## orthorhombic K2LiHgCl5 (Cmc2_1)
r2SCAN+rVV10 results
volume: 25 Å³/atom